Calculated properties

We ran PET-OMat-S (machine-learned potential) on Al3ScN4 in R3m and found that its unit cell volume (hexagonal axes) is 278.9 Å³, its number of formula units Z is 3 and its volume per atom is 11.62 Å³.
When Pd2Hf2Sr in I4/mmm is calculated with r²SCAN, the unit-cell volume (10 atoms) is 216.7 Å³ and the volume per atom is 21.67 Å³.
We ran r2SCAN+rVV10 on Ba5Sb2AsO in Cmc21 and found that its unit cell volume is 1259 Å³ and its number of atoms in the cell is 36.
We ran r²SCAN on LiNa3B4C4 in P-6m2 and found that its cell volume V is 109.3 Å³, its number of formula units Z is 1 and its volume per atom is 9.105 Å³.
When Pt3Nb5 in Pmn21 is calculated with r²SCAN, the unit cell volume is 269.6 Å³ and the number of atoms in the cell is 16.
When R8 Ge in R-3 is calculated with LDA, the volume of the conventional unit cell (hexagonal axes, 24 atoms) is 491.4 Å³.
When ordered Hf0.25Zr0.75O2 in Pmmm is calculated with SevenNet-l3i5 (machine-learned potential), the volume of the unit cell is 135.1 Å³ and the number of atoms in the cell is 12.
When Pd4Mo in I4/m is calculated with SevenNet-l3i5 (machine-learned potential), the conventional cell volume (10 atoms) is 151.7 Å³.
When ReTaSe4 in P-6m2 is calculated with PBE+D3(BJ), the unit cell volume is 121.5 Å³, the number of atoms in the cell is 6 and the volume per atom is 20.25 Å³.
We ran vdW-DF3-opt2 on ilmenite-type magnesium metastannate in R-3 and found that its unit cell volume (hexagonal axes, 30 atoms) is 345.0 Å³.
We ran vdW-DF-C09 on NiPdRuSi6 in P3m1 and found that its volume of the conventional unit cell (Z = 1) is 133.6 Å³.
We ran PET-OMat-S (machine-learned potential) on La2SbSe in Fd-3m and found that its unit-cell volume (64 atoms) is 2029 Å³ and its volume per atom is 31.71 Å³.
When BiPd3Sr2Sb4 in P-4m2 is calculated with r2SCAN+rVV10, the unit-cell volume (10 atoms) is 255.6 Å³.
When strontium orthogermanate in Fddd is calculated with r²SCAN, the unit cell volume is 897.7 Å³ and the number of formula units Z is 8.
We ran r2SCANh on pyrochlore lutetium stannate and found that its conventional cell volume (88 atoms) is 1085 Å³.
When In3Ag in P-6m2 is calculated with GGA-PBEsol, the volume of the unit cell (Z = 1) is 91.77 Å³ and the volume per atom is 22.94 Å³.
When Cs4HBr2Cl in P2/m is calculated with r2SCAN+rVV10, the unit cell volume (Z = 1) is 337.0 Å³.
We ran LDA on Sn3Si2 in Imma and found that its conventional cell volume is 540.1 Å³ and its number of formula units Z is 4.
When IrAg in P4/mmm is calculated with MACE-MPA-0 (machine-learned potential), the unit cell volume is 31.90 Å³ and the number of formula units Z is 1.
When VZn4N4 in P-43m is calculated with GGA-PBEsol, the unit cell volume (9 atoms) is 103.5 Å³ and the volume per atom is 11.50 Å³.
When silicon(IV) oxide in C2 is calculated with Tersoff (force field), the volume of the conventional unit cell is 447.5 Å³, the number of formula units Z is 8 and the volume per atom is 18.65 Å³.
When NbTaO5 in I4mm is calculated with GGA-PBEsol, the volume of the unit cell (14 atoms) is 263.4 Å³ and the volume per atom is 18.81 Å³.
When AlInGa6As8 in Pm is calculated with GGA-PBE, the cell volume is 390.5 Å³ and the number of atoms in the cell is 16.
We ran r2SCAN+rVV10 on SnMnSr in P4/nmm and found that its volume of the conventional unit cell is 165.7 Å³ and its number of formula units Z is 2.
When Mn5CCl6 in F-43m is calculated with r2SCAN+U, the volume of the conventional unit cell is 1235 Å³, the number of formula units Z is 4 and the volume per atom is 25.73 Å³.
We ran MACE-MPA-0 (machine-learned potential) on B11 AgTi in P4/nmm and found that its unit cell volume is 70.39 Å³ and its number of formula units Z is 2.
We ran MACE-MPA-0 (machine-learned potential) on SrNbSe3 in Pm-3m and found that its conventional cell volume (Z = 1) is 131.2 Å³.
When hexagonal diplatinum silicide is calculated with SevenNet-0 (machine-learned potential), the unit-cell volume (9 atoms) is 134.1 Å³ and the volume per atom is 14.90 Å³.
When Ti2NP in P63/mmc is calculated with PET-OMat-S (machine-learned potential), the unit cell volume (Z = 2) is 98.09 Å³.
When Al3ScC3 in P63/mmc is calculated with GGA-PBE, the unit cell volume (Z = 2) is 164.2 Å³.
We ran GGA-PBE on ZrSiH in Cmcm and found that its unit-cell volume (Z = 4) is 148.9 Å³.
When Nb2TaMnS6 in P63/mcm is calculated with r2SCAN+rVV10, the cell volume V is 362.8 Å³ and the number of formula units Z is 2.